DFT results

compound  symmetry  theory  result
orthorhombic Ba3GeCl2  Immm, no. 71  r²SCAN+rVV10  cell volume V 425.6 Å³; number of formula units Z 2; volume per atom 35.47 Å³
orthorhombic BaSrSb2O4Cl2  Amm2, no. 38  DFT-PBEsol  unit-cell volume 388.0 Å³; number of atoms in the cell 20; volume per atom 19.40 Å³
AlB7N8  Imm2  PET-MAD-S 1.6+D3(BJ) (machine-learned potential)  volume of the unit cell 313.1 Å³; number of atoms in the cell 32; volume per atom 9.783 Å³
monoclinic HgAu2S2  C2/c, no. 15  r²SCAN+rVV10  unit cell volume (Z = 4) 479.4 Å³; volume per atom 23.97 Å³
monoclinic Sn2CGe  Cm, no. 8  DFT-PBEsol  conventional cell volume (24 atoms) 515.5 Å³
cubic Rb2BiAsO6  Fm-3m, no. 225  revPBE  volume of the conventional unit cell 613.7 Å³; number of formula units Z 4; volume per atom 15.34 Å³
monoclinic InVO2F4  P2/c, no. 13  r²SCAN+rVV10  cell volume V (Z = 4) 406.7 Å³
tetragonal Pd4Pt4Ag  I4/mmm, no. 139  DFT-PBEsol  unit cell volume 268.6 Å³; number of atoms in the cell 18